We ran GGA-PBEsol on NiCuIn (I4mm, no. 107) and found that its cell volume V is 83.04 Å³ and its number of atoms in the cell is 6.
We ran r²SCAN on LaGdCo6B4 (P6/mmm, no. 191) (remark: doubtful) and found that its cell volume V (Z = 1) is 132.8 Å³.
When Ta2PtC (P63/mmc, no. 194) is calculated with r²SCAN, the cell volume V (Z = 2) is 113.3 Å³.
When Au3In3S3Te2Se (Cm, no. 8) is calculated with GGA-PBEsol, the cell volume V is 663.5 Å³ and the number of atoms in the cell is 24.
We ran GGA-PBEsol on Ga4AlN3Sb2 (R3m, no. 160) and found that its cell volume V (hexagonal axes, Z = 3) is 485.4 Å³.
We ran GGA-PBE on LaPd3Be (Pm-3m, no. 221) and found that its cell volume V is 89.30 Å³, its number of formula units Z is 1 and its volume per atom is 17.86 Å³.
We ran optB88-vdW on Pb6C5Ge (P3m1, no. 156) and found that its cell volume V is 257.1 Å³, its number of atoms in the cell is 12 and its volume per atom is 21.43 Å³.
When Ti3V2CN4 (R3m, no. 160) is calculated with SevenNet-l3i5 (machine-learned potential), the cell volume V (hexagonal axes) is 279.5 Å³ and the number of atoms in the cell is 30.
We ran GFN1-xTB (tight binding) on In4N3As (Pmm2) and found that its cell volume V is 152.9 Å³ and its number of atoms in the cell is 8.
When AlO (Imm2, no. 44) is calculated with CHGNet 0.3.0 (machine-learned potential) (remark: doubtful: it relaxed to a cell whose proportions differ from the given one's by over 8%), the cell volume V is 120.3 Å³, the number of formula units Z is 4 and the volume per atom is 15.04 Å³.
We ran r²SCAN on PtAg2Cu3 (Pmmm) and found that its cell volume V is 84.86 Å³ and its number of formula units Z is 1.
When FeNi4Cu3 (P4/mmm, no. 123) is calculated with GGA-PBEsol, the cell volume V is 86.42 Å³ and the number of formula units Z is 1.
We ran PET-OMat-S (machine-learned potential) on In3P2Sb (Imm2) and found that its cell volume V (Z = 2) is 353.8 Å³ and its volume per atom is 29.49 Å³.
We ran GGA-PBEsol on TiV2Co6Sn3 (Immm, no. 71) and found that its cell volume V (Z = 2) is 317.5 Å³ and its volume per atom is 13.23 Å³.
When Ti4Pt2SiGe3 (Amm2, no. 38) is calculated with PET-MAD-S 1.6 (machine-learned potential), the cell volume V is 311.8 Å³, the number of formula units Z is 2 and the volume per atom is 15.59 Å³.
When YSc2O4 (Cmcm) is calculated with GGA-PBE, the cell volume V (28 atoms) is 337.4 Å³.
We ran r²SCAN on Sm2PaPO4 (R-3m, no. 166) and found that its cell volume V (hexagonal axes) is 774.7 Å³, its number of formula units Z is 6 and its volume per atom is 16.14 Å³.
When InVCGe (R3m) is calculated with GGA-PBEsol, the cell volume V (hexagonal axes) is 222.9 Å³ and the number of atoms in the cell is 12.
When TaRu2Ti (Fm-3m, no. 225) is calculated with PET-OMAD-S (machine-learned potential), the cell volume V is 237.5 Å³ and the number of atoms in the cell is 16.
We ran r²SCAN+rVV10 on TaS3 (P21/m, no. 11) and found that its cell volume V is 144.4 Å³ and its number of atoms in the cell is 8.
We ran GGA-PBE on RuNi3Si8 (C2/m, no. 12) and found that its cell volume V is 331.6 Å³ and its number of formula units Z is 2.
When GaAl2As2Bi (P3m1) is calculated with r²SCAN+D4, the cell volume V (Z = 1) is 152.7 Å³ and the volume per atom is 25.46 Å³.
When SnPbGe2Se4 (Pm, no. 6) is calculated with LDA, the cell volume V (8 atoms) is 189.5 Å³.
We ran r²SCAN on LuAgTe2 (P3m1) and found that its cell volume V is 124.2 Å³ and its number of atoms in the cell is 4.